First-principles data

Q: What does r2SCAN give for Ce7Rh3 (P63mc)?
A: The electrons per atom (filled shells, Ce 5d) is 2.2, the band centre from the Fermi level (filled shells, Ce 5d) is -1.62 eV, the electrons per atom (filled shells, Ce 4f) is 1.1, the band centre from the Fermi level (filled shells, Ce 4f) is -0.32 eV, the electrons per atom (filled shells, Rh 4d) is 8.2 and the band centre from the Fermi level (filled shells, Rh 4d) is -2.83 eV.